Computed values

Formula  Space group  System  Theory  Remark  Result
2D heterostructure BiTeBr/phosphorene  -  -  HSE06 with r²SCAN's spin-orbit shift  unreliable, as it has next to no gap  theoretical band gap of phosphorene 1.55 eV
F12NiV2  P-1  -  r²SCAN+U+rVV10  -  elastic stiffness C45 3.6 GPa; elastic stiffness C46 -1.2 GPa; elastic stiffness C56 -4.7 GPa
SeTeZn2  I-42d  -  r²SCAN and r²SCAN+rVV10  -  electronic contribution to the dielectric constant 7.20; ionic permittivity 2.79; refractive index (RI) 2.68; birefringence δ 0.012; reflectivity below the band gap 0.209; optical polarizability 16.2 Å³ per formula unit
LaAg3Ti4O12  Im-3  -  DFT-r2SCAN  metallic, and in good metals electrons carry most of the heat  K/μ 2.32; longitudinal speed of sound 7.24 km s⁻¹; shear-wave speed c_s 3.79 km s⁻¹; average sound velocity 4.24 km s⁻¹; Debye characteristic temperature 564 K; amorphous limit of the lattice thermal conductivity 1.6 W/(m·K)
MoTaW2  Immm  4 GPa  PET-OMAD-S (machine-learned potential)  -  frequency of the lowest Γ-point optical mode (negative values denote imaginary frequencies) 146.4 cm-1
ZnBe2S3  Cmc21  -  DFT-r2SCAN  -  density 3.11 g/cm³; energy above the convex hull of competing phases 14 meV per atom; cohesive energy (E_coh) 4.12 eV atom⁻¹
As in place of Ge or Si at the interface of CoSi2(001) on Si0.5Ge0.5(001)  -  1.62×10¹⁴ per cm²  DFT-r2SCAN  a nearly equal site gives another shift; an idealized interface; this method failed its lab check  change in electron barrier height upon doping -0.22 eV
HfMnP  Pnma  (013) surface  DFT-r2SCAN  -  surface energy 2.1 J/m²
As4Pt3RhSr2  P-4m2  -  DFT-r2SCAN  -  V_zz at the Sr nucleus 0.16 ×10²¹ V/m²; strontium electric field gradient (EFG) asymmetry parameter 0.27; magnitude of the Sr quadrupole coupling constant 1.20 MHz; highest Sr NQR frequency 0.198 MHz; V_zz at the Rh nucleus 1.20 ×10²¹ V/m²; rhodium electric field gradient (EFG) asymmetry parameter 0.00
SrNb2O4  Pbcm  -  DFT-r2SCAN  -  V_zz at the Sr nucleus -14.4 ×10²¹ V/m²; strontium electric field gradient (EFG) asymmetry parameter 0.43; magnitude of the Sr quadrupole coupling constant 106 MHz; highest Sr NQR frequency 17.4 MHz
C4H7CdN3O6S  P-1  -  r²SCAN+rVV10  -  elastic stiffness C24 1.1 GPa; elastic stiffness C25 -2.3 GPa; elastic stiffness C26 -0.9 GPa; elastic stiffness C34 2.4 GPa; elastic stiffness C35 -7.7 GPa; elastic stiffness C36 3.8 GPa
Al2GaNi5  I4/mmm  -  DFT-r2SCAN  -  absorptive part of the interband relative permittivity at 0.5 eV 66; absorptive part of the interband relative permittivity at 0.75 eV 36; absorptive part of the interband relative permittivity at 1 eV 25; absorptive part of the interband relative permittivity at 1.25 eV 16; absorptive part of the interband relative permittivity at 1.5 eV 16; absorptive part of the interband relative permittivity at 2 eV 15